Ir$_{3}$Si$_{2}$Sr (Imma) was studied in r²SCAN, where its reflectance (450 nm) equals 47 %, its reflectance (550 nm) equals 37 %, its reflectance (633 nm) equals 47 % and its reflectance (650 nm) equals 50 %.
Within r²SCAN, Al$_{2}$Ba$_{3}$Pd$_{4}$ (C2/m) is found to have a reflectance (450 nm) of 43 %, a reflectance (550 nm) of 50 %, a reflectance (633 nm) of 55 % and a reflectance (650 nm) of 57 %.
Within r²SCAN, Co$_{2}$FeNNi (P4/mmm) is found to have a reflectance (450 nm) of 51 %, a reflectance (550 nm) of 49 %, a reflectance (633 nm) of 52 % and a reflectance (650 nm) of 52 %.
Within r²SCAN, AlY (Cmcm) is found to have a reflectance (450 nm) of 41 %, a reflectance (550 nm) of 43 %, a reflectance (633 nm) of 47 % and a reflectance (650 nm) of 48 %.